Simulation summary

Q: What does r²SCAN+rVV10 give for the (001) surface of C4H14CdCl4N2 (P21/c) (ending in HCl over H, from the bulk band edges)?
A: The surface electron affinity is 3.2 eV.

Task: estimate the HSE result for a monoclinic C12H10O2PbS2(102) slab (#14) (outermost layer half a layer of H, subsurface half a layer of H, half a layer of HC, half a layer of C, half a layer of CS, half a layer of C, half a layer of C, half a layer of O, half a layer of PbH2C2, half a layer of O, half a layer of C, half a layer of C, half a layer of CS, half a layer of C, half a layer of HC, half a layer of H, half a layer of H and H, from the bulk band edges).
Answer: surface electron affinity 3.4 eV